GaNi6Ge2Sb (Cmcm) by r²SCAN → unit cell volume (80 atoms) 1031 Å³, volume per atom 12.89 Å³